double perovskite Ca2GaNbO6 by DFT (r2SCAN) -> max. phonon frequency 807 cm-1, first moment of the normalized phonon density of states 345 cm-1, Debye temp. (from avg. phonon frequency) 662 K, width of the widest forbidden frequency range between phonon bands 113 cm-1, zero-point energy (ZPE) 64.1 meV atom⁻¹, specific heat at constant volume at 298 K 0.576 J/(g K)
amorphous W55Ir40Au5 by DFT (r2SCAN) (remark: a learned potential made the glass; this method failed its lab check) -> total thermal conductivity λ at T = 100 K 1.98 W m-1 K-1, total thermal conductivity λ at T = 150 K 2.78 W m-1 K-1, total thermal conductivity λ at T = 200 K 3.56 W m-1 K-1, total thermal conductivity λ at T = 250 K 4.33 W m-1 K-1, total thermal conductivity λ at T = 400 K 6.63 W m-1 K-1, total thermal conductivity λ at T = 500 K 8.19 W m-1 K-1
Hf1 N2 Sc1 in P6_3/mmc, no. 194 by DFT (r2SCAN) -> 3d orbital population per Sc atom (occupied states) 1.6, occupied Sc 3d band center relative to the Fermi level -3.61 eV, 5d orbital population per Hf atom (occupied states) 2.2, occupied Hf 5d band center relative to the Fermi level -4.86 eV, 2p orbital population per N atom (occupied states) 4.2, occupied N 2p band center relative to the Fermi level -4.85 eV
Li2 Rh2 S6 U1 in C2/m, no. 12 by hybrid DFT (HSE06) -> computed smallest direct gap 1.81 eV